First-principles data

formula	space group	measured	functional	remark	result
elemental silver	P-31m, no. 162	Ag (Fm-3m): mean surface energy 1.1 J/m² (solid-vapour, at the melting point)	r²SCAN+rVV10	with most of the surface rearranged	average surface energy of the equilibrium crystal shape 1.01 J/m2; fraction of the Wulff shape covered by the predominant {hkl} family 38 %; flatness of the crystal's equilibrium form 1.23; Wulff shape elongation 1; Wadell sphericity of the Wulff polyhedron 0.93; energy of formation of a 5 nm nanocrystal 0.216 eV per atom
RbY3(CN2)5	P21/m, no. 11	-	r²SCAN	-	average surface energy of the equilibrium crystal shape 0.35 J/m2; fraction of the Wulff shape covered by the predominant {hkl} family 64 %; flatness of the crystal's equilibrium form 2.81; Wulff shape elongation 1.88; energy of formation of a 5 nm nanocrystal -0.819 eV per atom
SrLa3Sb2	P4/nmm, no. 129	-	r²SCAN+rVV10	-	average surface energy of the equilibrium crystal shape 0.72 J/m2; fraction of the Wulff shape covered by the predominant {hkl} family 37 %; flatness of the crystal's equilibrium form 1.44; Wulff shape elongation 1; Wadell sphericity of the Wulff polyhedron 0.89; energy of formation of a 5 nm nanocrystal -0.873 eV per atom